{"compound": "La6ZnAl5", "space_group": "Cmmm", "method": "DFT-r2SCAN", "reflectance (450 nm) [%]": 70, "reflectance (550 nm) [%]": 58, "reflectance (633 nm) [%]": 57, "reflectance (650 nm) [%]": 58}
{"compound": "Sb2SSe2", "system": "sheet", "method": "HSE06+BSE", "binding energy of the lowest direct exciton [eV]": 0.267, "energy of the lowest bright exciton [eV]": 1.188}
{"compound": "Pb2AuI7", "space_group": "P-1", "method": "HSE06+SOC", "undoped Seebeck coefficient (best conducting, 600 K) [μV/K]": -715, "undoped Seebeck coefficient (best conducting, 900 K) [μV/K]": -534, "undoped Seebeck coefficient (second, 600 K) [μV/K]": 746, "undoped Seebeck coefficient (second, 900 K) [μV/K]": 561, "undoped Seebeck coefficient (third, 600 K) [μV/K]": 841, "undoped Seebeck coefficient (third, 900 K) [μV/K]": 695}
{"compound": "Y2NF3", "space_group": "P42/mcm", "method": "DFT-r2SCAN", "volume [Å³ per atom]": 14}
{"compound": "Cd2GeBr6", "space_group": "P-31m", "method": "r2SCAN+rVV10", "hole mass (in the ab plane) [m_e]": 1.4, "hole mass (along c) [m_e]": 0.85}
{"compound": "PuAu2Si2", "space_group": "I4/mmm", "method": "DFT-r2SCAN", "field gradient Vzz (Si) [×10²¹ V/m²]": 0.70, "field gradient's asymmetry (Si)": 0.14}
{"compound": "Y6CS2", "space_group": "C2/m", "method": "r2SCAN+rVV10", "rms Fermi velocity [×10⁵ m/s]": 2.38, "highest plasma frequency [eV]": 2.26}
{"compound": "Ti2NbIr", "space_group": "P42/mmc", "method": "DFT-r2SCAN", "quadrupole coupling size (Nb) [MHz]": 117, "highest NQR line (Nb) [MHz]": 19.5}
{"compound": "D022 TiAl3", "system": "dilute solid solution of silicon", "method": "DFT-r2SCAN", "remark": "it replaces Al; with a chemical potential of -0.31 eV for the replaced atom", "heat of solution from its element [eV]": -0.45}
{"compound": "HfZrSiSe6", "space_group": "P3m1", "method": "DFT-PBEsol", "density of states within about 0.2 eV of the Fermi level [states/eV per atom]": 0.446}
{"compound": "NbMoC", "space_group": "Fdd2", "method": "DFT-r2SCAN", "elastic constant (C44) [GPa]": 132, "elastic constant (C55) [GPa]": 132, "elastic constant (C66) [GPa]": 173}
{"compound": "Pb3SSe2", "space_group": "P21/m", "system": "(010) surface, 4.3 Å film", "method": "PET-OMAD-S (machine-learned potential)", "surface energy [J/m²]": 0.3}
{"compound": "ZrSnBr8", "space_group": "P2", "method": "HSE06+D3", "theoretical smallest direct gap [eV]": 2.850}
{"compound": "4H-SiC", "space_group": "P63mc", "system": "Si-site Mg neighboring C-site P", "method": "DFT-r2SCAN", "transition level above valence band (+2/+1) [eV]": -0.23, "transition level above valence band (+1/0) [eV]": 0.16, "transition level above valence band (0/-1) [eV]": 0.58}
{"compound": "Fe2VSn", "space_group": "Fm-3m", "method": "DFT-r2SCAN", "formation energy [eV per atom]": 0.0}
{"compound": "ordered Ba0.5Sr0.5ClF", "space_group": "P4mm", "method": "DFT-HSE06", "theoretical least direct gap [eV]": 6.88, "theoretical band gap with spin-orbit coupling [eV]": 6.84}